Task: estimate the PBEsol+DMFT result for hexagonal intermetallic Ti3Ir2NiAl3 (P-62m, no. 189).
Answer: electronic heat capacity coefficient γ 5.085 mJ/(mol K²)

Q: What does r²SCAN give for orthorhombic zinc indium chromium selenide ZnInCrSe4 (Imma, no. 74)?
A: The isochoric heat capacity (50 K) is 55.3 J/(mol K), the isochoric heat capacity (100 K) is 116.9 J/(mol K), the isochoric heat capacity (200 K) is 156.1 J/(mol K), the isochoric heat capacity (298 K) is 165.9 J/(mol K), the isochoric heat capacity (600 K) is 172.2 J/(mol K) and the isochoric heat capacity (1000 K) is 173.6 J/(mol K).

Q: What does r²SCAN give for tetragonal titanium gallium silicide Ti5GaSi2 (I4/mcm, no. 140)?
A: The energy above hull is 43 meV/atom, the cohesive energy is 5.11 eV/atom, the states at Fermi level is 0.66 per eV per atom, the unenhanced Sommerfeld coefficient is 12.40 mJ/(mol K²) and the density is 4.81 g/cm³.

Task: estimate the r2SCAN+rVV10 result for Cs2SiSe4 (C2/m).
Answer: isochoric heat capacity (50 K) 91.0 J/(mol K), isochoric heat capacity (100 K) 127.4 J/(mol K), isochoric heat capacity (200 K) 154.0 J/(mol K), isochoric heat capacity (298 K) 163.8 J/(mol K), isochoric heat capacity (600 K) 171.5 J/(mol K) and isochoric heat capacity (1000 K) 173.6 J/(mol K)

Q: What does GGA-PBEsol give for PbTe (P63/mmc)?
A: The entropy at 298.15 K is 110.66 J/(mol K).
When PbTe (Fm-3m) is measured, the standard entropy is 27.6 cal/(mol K) (single crystal, 298 K).

Task: estimate the PBEsol+DMFT result for orthorhombic intermetallic Ru5Ga (Cmmm, no. 65).
Answer: electronic heat capacity coefficient γ 21.402 mJ/(mol K²)

Q: What does r²SCAN give for orthorhombic intermetallic Ti3Pd3Pt2 (Pmmm, no. 47)?
A: The energy above hull is 62 meV/atom, the cohesive energy is 5.48 eV/atom, the states at Fermi level is 0.53 per eV per atom, the unenhanced Sommerfeld coefficient is 9.92 mJ/(mol K²), the density is 11.68 g/cm³ and the formation energy with spin-orbit coupling is -0.763 eV/atom.

Task: estimate the r2SCAN, quasi-harmonic to first order, at constant pressure, with the electrons' part, if any result for tetragonal intermetallic Ir2ZrIn (I4/mmm, no. 139).
Answer: heat capacity at constant pressure at 300 K by r2SCAN 98.0 J/(mol K)

Q: What does r2SCAN+rVV10 give for monoclinic barium platinum phosphide Ba6Pt2P (C2/m, no. 12)?
A: The energy above hull is 35 meV/atom, the cohesive energy is 4.01 eV/atom, the states at Fermi level is 0.45 per eV per atom, the unenhanced Sommerfeld coefficient is 9.45 mJ/(mol K²), the density is 4.96 g/cm³ and the formation energy with spin-orbit coupling is -0.736 eV/atom.

Q: What does r²SCAN give for Y6In3O (Cmc21)?
A: The energy above hull is 104 meV/atom, the cohesive energy is 4.46 eV/atom, the states at Fermi level is 0.51 per eV per atom, the unenhanced Sommerfeld coefficient is 12.1 mJ/(mol K²) and the density is 5.43 g/cm³.

Q: What does PBEsol+DMFT give for tetragonal intermetallic Ti2Ag (I4/mmm, no. 139)?
A: The electronic heat capacity coefficient γ is 4.836 mJ/(mol K²).

Q: What does r²SCAN give for orthorhombic BaY2GeN4 (Cmcm, no. 63)?
A: The vibrational entropy (50 K) is 12.0 J/(mol K), the vibrational entropy (100 K) is 47.2 J/(mol K), the vibrational entropy (200 K) is 120.8 J/(mol K), the vibrational entropy (298 K) is 180.0 J/(mol K), the vibrational entropy (600 K) is 304.0 J/(mol K) and the vibrational entropy (1000 K) is 402.4 J/(mol K).